DFT results

Cd3O2S (Cc), (33-1) surface, ending in Cd over CdO2S, from the bulk band edges | HSE06 | surface ionization energy: 6.41 eV
Tl3SeF (P21/m, #11), (010) surface plane, 4.2 Å thick film | r2SCAN | surface ionization energy: 4.36 eV
Ga7BN8 (Cm, #8), (001) surface plane, N termination above Ga2N, from the bulk band edges | r2SCAN | surface ionization energy: 5.77 eV
CaGaO(BO3) (Ccc2, #37), (010) surface plane, O termination above Ca, from the bulk band edges | r2SCAN | surface ionization energy: 6.48 eV
Ga2Se3 (I41md, #109), (110) surface plane, a half layer of Ga2Se2 termination above Se, from the bulk band edges | r2SCAN+rVV10 | surface ionization energy: 5.78 eV
HfSSe, ultrathin sheet, at the lattice parameters of TaSSe | PBEsol | ionization potential: 5.82 eV
Cu2ZrS3 (P21/m), sheet, 1 layer | r2SCAN+D3(BJ) | surface ionization energy: 5.44 eV
Mg3S2Se (Immm, #71), (010) surface plane, 10.6 Å thick film | PBEsol | surface ionization energy: 5.16 eV
SiO2 (P-1, #2), (010) surface plane, O termination above Si, from the bulk band edges | HSE06 | surface ionization energy: 10.75 eV [experimental value: SiO2 (amorphous): surface ionisation energy = 9.4 eV]
CdSnAsP (I212121, #24), (011) surface plane, a half layer of As termination above Cd, from the bulk band edges | HSE06 | surface ionization energy: 4.82 eV
Zn2GaPN4 (I-4, #82), (001) surface plane, a half layer of N termination above ZnGa, from the bulk band edges | HSE06 | surface ionization energy: 6.05 eV
MgZn5Se4Te2 (P31m, #157), (10-10) surface plane, 18.5 Å thick film | PBEsol | surface ionization energy: 5.51 eV